Calcium on the zirconium site next to aluminum on the zirconium site (Ca$_\text{Zr}$–Al$_\text{Zr}$) in monoclinic zirconia was studied in HSE06 (remark: the host may rearrange around Al_Zr–Ca_Zr(+1); a lower state of Al_Zr–Ca_Zr(+1) may be missing; shallow levels aren't counted), where its highest thermodynamically stable charge state equals 1 e.

Within HSE06, Mg$_{4}$S$_{3}$Te (Cm) is found to have a calculated band-gap energy of 2.80 eV.